Calculated properties

VZn$_{3}$ [P6$_{3}$/mmc] / WC (remark: another spin order may be lower) / total magnetic moment: 0.85 μB per formula unit